DFT results

* Ni4GaO8 [I-4m2]: r2SCAN maximum on-site magnetic moment 0.67 μ_B, spontaneous magnetization 0.27 T, magnitude of the spin polarization at the Fermi level 100 %, energy by which FM order is favored over the best competing order 14 meV per magnetic atom
* HfNbC2 [P4/mmm]: r²SCAN+rVV10 formation energy per atom -0.96 eV atom⁻¹
* Sr3Ga3SbSi2O14 [P321]: r2SCAN highest longitudinal piezoelectric constant e 0.41 C m⁻², maximum longitudinal piezoelectric strain constant 4.7 pC/N, max. shear d coefficient 9.4 pC/N, hydrostatic piezoelectric strain coefficient (magnitude) 0.0 pC/N, effective g33 along the optimum direction 47.7 mV m/N, largest squared electromechanical coupling coefficient for thickness vibration 1.1 %
* FrGdO2 [P6_3/mmc]: r2SCAN me* (∥ ab) 0.37 m_0, electron effective mass me* along the c direction 0.79 m_0
* CaBeSi [P6_3/mmc]: r²SCAN+rVV10 calculated bandgap 0.00 eV
* RhPSe [P2_13], (001) facet, d_slab = 11.6 Å: r2SCAN average nearest-neighbour interatomic distance 2.299 Å, film thickness t from the outermost nuclear positions 10.18 Å, shortest interatomic distance d_min 2.251 Å
* AgCuAu2Sn2 [Immm]: LDA (remark: doubtful: it includes the strain energy of another functional's geometry) formation energy per atom -0.10 eV atom⁻¹
* Cs4Os2OCl10 [Pbca]: HSE06 calculated smallest direct band-gap energy Eg,dir 1.84 eV, calculated band gap with SOC 1.25 eV, calculated direct band gap with SOC 1.25 eV